With r2SCAN+rVV10 with HSE06 band edges, we obtain for a P-for-Si substitution in stannite ZnCu$_2$SiTe$_4$ [I-42m, tetragonal] an ε(0/+1) − E$_v$ of 0.40 eV, an E$_c$ − ε(0/+1) of 0.63 eV, an ε(-1/0) − E$_v$ of 0.80 eV and an E$_c$ − ε(-1/0) of 0.23 eV. With PBE0, we obtain for the S-Lu pair (S$_{\mathrm{O}}$–Lu$_{\mathrm{Hf}}$) in monoclinic hafnium dioxide [P2$_1$/c, monoclinic] (remark: the host may rearrange around Lu_Hf–S_O(+5); Lu_Hf–S_O(+5) may not be converged; a level of Lu_Hf–S_O may be missing) an ε(+3/+5) − E$_v$ of 1.67 eV. Calculations on the Ti self-interstitial in β-dibarium titanate with DFT-HSE06 yield an ε(0/+1) − E$_v$ of 4.91 eV, an E$_c$ − ε(0/+1) of 0.86 eV, an ε(-1/0) − E$_v$ of 4.98 eV, an E$_c$ − ε(-1/0) of 0.78 eV, an ε(-2/-1) − E$_v$ of 5.43 eV and an E$_c$ − ε(-2/-1) of 0.33 eV. With DD-RSH-CAM, we obtain for a P-for-N substitution in α-trisilicon tetranitride (6c position, (x, y, z) = (0.0, 0.69, 0.04)) (remark: further charges may be stable) an ε(0/+1) − E$_v$ of 1.66 eV, an E$_c$ − ε(0/+1) of 5.64 eV, an ε(-2/0) − E$_v$ of 5.72 eV, an E$_c$ − ε(-2/0) of 1.57 eV, an ε(-4/-2) − E$_v$ of 7.19 eV and an E$_c$ − ε(-4/-2) of 0.10 eV. Calculations on a Si-for-B substitution in CoBO$_3$ [R-3c, rhombohedral] with r2SCAN with HSE06 band edges yield an ε(0/+1) − E$_v$ of 1.54 eV and an E$_c$ − ε(0/+1) of 1.72 eV. Calculations on the O self-interstitial in Ba$_8$Al$_{10}$O$_{41}$B$_{12}$ [P-1, triclinic] with DFT-HSE06 yield an ε(0/+1) − E$_v$ of 0.98 eV, an E$_c$ − ε(0/+1) of 5.27 eV, an ε(-1/0) − E$_v$ of 2.76 eV, an E$_c$ − ε(-1/0) of 3.49 eV, an ε(-2/-1) − E$_v$ of 3.23 eV and an E$_c$ − ε(-2/-1) of 3.02 eV. With PBE0, we obtain for the Sr-Al pair (Sr$_{\mathrm{Hf}}$–Al$_{\mathrm{Hf}}$) in hafnium zirconate (HfZrO$_4$) [Pc, monoclinic] (chemically ordered alloy) (remark: the host may rearrange around Al_Hf–Sr_Hf(0); the host may rearrange around Al_Hf–Sr_Hf(-1)) an ε(-1/0) − E$_v$ of 1.15 eV. With r2SCAN+rVV10 with HSE06 band edges, we obtain for an In vacancy in epsilon-indium(II) selenide (Wyck. 2h, x/a = 1/3, y/b = 2/3, z/c = 0.42) (remark: further charges may be stable) an ε(-1/0) − E$_v$ of 0.04 eV and an E$_c$ − ε(-1/0) of 1.11 eV.